Simulation summary

TaNbSe in No. 129
functional: r2SCAN+rVV10
wavelength (dip in reflectance): 440 nm
reflectance (dip in reflectance): 39 %

GaAsO4 in C2221, at 600 K
functional: DFT (r2SCAN)
cubic forces at classical thermal displacements percent of harmonic: 21